Simulation summary

Within r2SCAN meta-GGA, AgSO4 in P-1 is found to have a separation of the two highest valence bands in the VBM spin channel of 0.01 eV.
Within r2SCAN meta-GGA, CrNiC in Pc, No. 7 is found to have a density of 7.05 g/cc, a decomposition energy (negative if stable) of 73 meV/atom, a cohesion energy of 5.18 eV atom⁻¹ and a DOS at the Fermi level of 0.62 per eV per atom.